r2SCAN+U+rVV10 run on zinc-blende BP [F-43m] finished: shear modulus G = 174 GPa, elastic modulus = 390 GPa [experimental value: shear modulus = 136 GPa, Young's modulus = 324 GPa]
r²SCAN run on Sc₃Se₂S [Immm, no. 71] finished: minimum plasma energy over polarizations = 2.38 eV, Ep,mid/Ep,max of the three principal plasma energies = 0.78, solar absorptance of a flat surface = 42 %, light transmittance τv of a layer of thickness 10 nm under daylight illumination = 67 %, plasmonic FOM (−Re ε/Im ε) at 633 nm = 0.96, optical reflectance for 633 nm light = 64 %
r²SCAN run on BiAl(AsO3)(BO3) [P1], (01-1) surface finished: γ_surf = 0.59 J/m2
TM run on Au₂InSb [P1̄, no. 2] finished: electronic density of states near the Fermi level (within about 0.4 eV) = 0.410 states/eV per atom